First-principles data

| Compound | Symmetry | Method | Magnetic moment [μB/formula unit] |
|---|---|---|---|
| Ca2PdAu | Fm-3m | DFT-PBE | 0.00 |